Computed values

We ran vdW-DF3-opt2 on Sn2SeS (space group Pmn21) and found that its heat of formation is -0.5 eV per atom.
We ran r2SCAN+rVV10 on Bi$_6$Ca$_3$Cl$_8$Te$_2$ (space group #12) and found that its volumetric mass density is 5.31 g/cm³, its E$_{compound}$ − E$_{competing}$ phases is 47 meV/atom and its cohesive energy E$_c$ is 3.48 eV per atom.